Li4SrBi2 (space group #166) | r²SCAN | C_V at 50 K 58.8 J/(mol K) | C_V at 100 K 101.5 J/(mol K) | C_V at 200 K 144.2 J/(mol K) | C_V at 298 K 158.9 J/(mol K) | C_V at 600 K 170.8 J/(mol K) | C_V at 1000 K 172.9 J/(mol K)
sodium orthoantimonate (Na3SbO4) (space group #13) | r²SCAN | C_V at 50 K 21.6 J/(mol K) | C_V at 100 K 65.6 J/(mol K) | C_V at 200 K 128.8 J/(mol K) | C_V at 298 K 159.2 J/(mol K) | C_V at 600 K 188.0 J/(mol K) | C_V at 1000 K 195.2 J/(mol K)
Er4Rh7Sb6 (space group Im-3m) | r²SCAN | C_V at 50 K 167 J/(mol K) | C_V at 100 K 314 J/(mol K) | C_V at 200 K 391 J/(mol K) | C_V at 298 K 408 J/(mol K) | C_V at 600 K 420 J/(mol K) | C_V at 1000 K 423 J/(mol K)
Ba4Sb6O19 (space group #197) | r²SCAN | C_V at 50 K 96 J/(mol K) | C_V at 100 K 232 J/(mol K) | C_V at 200 K 435 J/(mol K) | C_V at 298 K 551 J/(mol K) | C_V at 600 K 670 J/(mol K) | C_V at 1000 K 702 J/(mol K)
CsFeS2 (space group Immm) | r2SCAN+rVV10 | C_V at 50 K 38.4 J/(mol K) | C_V at 100 K 61.2 J/(mol K) | C_V at 200 K 83.6 J/(mol K) | C_V at 298 K 91.6 J/(mol K) | C_V at 600 K 97.6 J/(mol K) | C_V at 1000 K 98.8 J/(mol K)
SrCrTeO6 (space group #149) | r²SCAN | C_V at 50 K 27.0 J/(mol K) | C_V at 100 K 66.6 J/(mol K) | C_V at 200 K 127.8 J/(mol K) | C_V at 298 K 164.7 J/(mol K) | C_V at 600 K 205.2 J/(mol K) | C_V at 1000 K 216.9 J/(mol K)
In3O2F5 (space group #62) | r²SCAN | C_V at 50 K 33 J/(mol K) | C_V at 100 K 96 J/(mol K) | C_V at 200 K 173 J/(mol K) | C_V at 298 K 207 J/(mol K) | C_V at 600 K 237 J/(mol K) | C_V at 1000 K 245 J/(mol K)
SrTaO3 (space group #62) | r²SCAN | C_V at 50 K 22.5 J/(mol K) | C_V at 100 K 51.0 J/(mol K) | C_V at 200 K 84.5 J/(mol K) | C_V at 298 K 101.0 J/(mol K) | C_V at 600 K 117.5 J/(mol K) | C_V at 1000 K 122.0 J/(mol K)